crystal; symmetry; case; theory; remark; result
magnesium sulfate (MgSO4); Cmcm, orthorhombic; at 600 K; r2SCAN; -; "cubic-to-harmonic force ratio in percent at classical thermal displacements 16; percentage share of four-phonon interactions in the scattering of heat-conducting phonons 19; 100 × κ_C/(κ_P + κ_C) 11"
YAuO3; Pbcm, orthorhombic; electrons; r2SCAN with spin–orbit coupling; -; "thermopower at 900 K for a doping level of 1e+18 cm⁻³ -835 μV K⁻¹; thermopower at 900 K for a doping level of 1e+19 cm⁻³ -636 μV K⁻¹; thermopower at 900 K for a doping level of 1e+20 cm⁻³ -438 μV K⁻¹; thermopower at 900 K for a doping level of 1e+21 cm⁻³ -241 μV K⁻¹"
Bi2S3; R-3c; (0001) surface, 12.4 Å film; WC; doubtful: it includes the strain energy of another functional's geometry; surface energy σ 0.38 J m⁻²
PbCrO(BO3); Pnma, orthorhombic; -; r2SCAN+U and HSE06; -; "high-frequency relative permittivity 4.37; lattice contribution to the static dielectric constant 6.38; refractive index 2.09; n_max − n_min 0.152; electronic zero-frequency reflectivity R(0) 0.124; electronic polarizability 10.8 Å³ per formula unit"
SnGeTe2; R3m, rhombohedral; V_Te defect, site 3a at 0 0 0.78; r2SCAN+rVV10 with HSE06 band edges; further charges may be stable; "number of unpaired electrons (q = +1) 1; number of unpaired electrons (q = 0) 0.00"
γ-Si3N4; Fd-3m; -; r2SCAN; -; "main component V_zz of the EFG tensor at N 2.94 ×10²¹ V/m²; η of the EFG at N 0.00; N quadrupolar coupling constant C_Q (absolute value) 1.45 MHz; highest NQR transition frequency for N 1.09 MHz"
GdAt2Br; C2/m; -; r2SCAN+rVV10; -; computed E_gap 2.07 eV
strontium pyrotantalate (Sr2Ta2O7); C2/m, monoclinic; -; r2SCAN; -; "electron DOS effective mass 6.3 m0; conduction-band effective DOS at 300 K 3.9e+20 per cm³; energy offset of the second conduction band from the first 0.18 eV; effective mass of a hole (m*_h) 2.4 m0; effective hole mass for density of states calculations 3.7 m0; N_V (300 K) 1.8e+20 per cm³"
Na8(O2)(OH)6; P-1; -; r2SCAN+rVV10; -; formation enthalpy -1.40 eV atom⁻¹
brownmillerite dicalcium aluminate; -; Cl_O defect, site 8c at 0.14 0.06 0.48, in the growth that favours it most; r2SCAN with HSE06 band edges; -; defect formation energy at the valence band maximum (q = +1) -0.31 eV
C3H4N4Na2O7; C2/c, monoclinic; -; r2SCAN+rVV10; -; "C44 4.1 GPa; C55 25.5 GPa; C66 8.4 GPa; C15 -10.0 GPa; C25 -1.7 GPa; C35 -8.0 GPa"
FeNiRhPd; Pmmm, orthorhombic; -; r2SCAN; -; "magnetic moment at the Fe site 3.40 μB; magnetic moment at the Ni site 0.98 μB; magnetic moment at the Rh site 0.89 μB; magnetic moment at the Pd site 0.39 μB"
Y3CoGa5; P-62m, hexagonal; -; r2SCAN; -; mean atomic volume 19.1 A^3/atom
BaGa2Se2S2; Cccm; holes; HSE06 with spin–orbit coupling; -; "largest ratio of power factor to scattering time at 300 K 7.0 ×10¹⁰ W/(m K² s); largest ratio of power factor to scattering time at 600 K 16 ×10¹⁰ W/(m K² s); largest ratio of power factor to scattering time at 900 K 25 ×10¹⁰ W/(m K² s)"
La3YAs4; Cmmm, orthorhombic; -; r2SCAN+rVV10; -; "As 4p orbital occupancy per atom 4.0; band center ε_4p − E_F of occupied As states -1.73 eV"
CoSc6I10; P-1, triclinic; -; r2SCAN+rVV10; -; saturation magnetic polarisation J_s 0.021 T